Computed values

Crystal; Space group; Case; Theory; Remark; Result
melilite-type Sr2MgSi2O7; -; -; r2SCAN; -; "average QTAIM charge of Sr 1.67 e; average QTAIM charge of Mg 1.75 e; average QTAIM charge of Si 3.30 e; average QTAIM charge of O -1.67 e"
La6Ru2RhPt; R3; -; r2SCAN; -; "elastic tensor component C11 70.0 GPa; elastic tensor component C12 42.3 GPa; elastic tensor component C13 41.2 GPa; elastic tensor component C33 73.3 GPa; elastic tensor component C44 19.9 GPa; elastic tensor component C14 -0.5 GPa"
KSc(SO4)2; P-3m1; -; r2SCAN; -; "electron DOS effective mass 1.9 m_e; effective DOS N_c (T = 300 K) 6.5e+19 cm^-3; energy separation between the two lowest conduction bands 0.30 eV; effective mass of holes 4.3 m_e; valence-band density-of-states effective mass 17 m_e; N_v at 300 K 1.7e+21 cm^-3"
F-43m silicon carbide (110) on Pbcm thallium fluoride (100); -; -; r2SCAN+rVV10; -; "W_sep 0.78 J/m²; minimum distance across the interface d_min 1.66 angstrom; interface dipole 1.52 eV"
Zr5Ag; P4/mmm; -; LDA; doubtful: it includes the strain energy of another functional's geometry; enthalpy of formation 0.0 eV atom⁻¹
La2Cu6P5; I4/mmm; -; r2SCAN; -; "reflectivity (450 nm) 40 %; reflectivity (550 nm) 39 %; reflectivity (633 nm) 41 %; reflectivity (650 nm) 42 %"
AsCl2Br; P1; under 4 GPa; rVV10; -; lowest optical phonon frequency at Γ (imaginary shown as negative) 70.20 cm^-1
Y2InGe2; Cmmm; -; r2SCAN; -; "Drude plasma energy ħΩ_p 3.78 eV; rms band velocity at the Fermi level 6.06 ×10⁵ m/s; interconnect figure of merit ρλ 22.9 ×10⁻¹⁶ Ω m²; ħω_p,min 3.42 eV; Drude plasma energy (maximum over directions) 4.23 eV; product of resistivity and electron mean free path along the most favourable axis 18.4 ×10⁻¹⁶ Ω m²"